compound; symmetry; functional; vibrational entropy at 298 K by HSE06 [J/(mol K)]; harmonic heat capacity at 298 K by HSE06 [J/(mol K)]; ratio of the lowest phonon gap's upper edge to its lower (1 if there is no gap) by HSE06; highest phonon at Γ without the LO shift by HSE06 [cm⁻¹]; most imaginary phonon (negative, or 0 if there is none) by HSE06 [cm⁻¹]; lowest optical phonon at Γ (negative if imaginary) by HSE06 [cm⁻¹]
Ba2ZnTeO6; Fm-3m; harmonic phonons in HSE06 (as a correction to r²SCAN's); 239; 203; 1.07; 732; 0; 120